Al1 B14 Li1 in No. 74 by DFT (r2SCAN) => vibrational entropy (50 K) 3 J/(mol K), vibrational entropy (100 K) 16 J/(mol K), vibrational entropy (200 K) 62 J/(mol K), vibrational entropy (298 K) 123 J/(mol K), vibrational entropy (600 K) 307 J/(mol K), vibrational entropy (1000 K) 483 J/(mol K)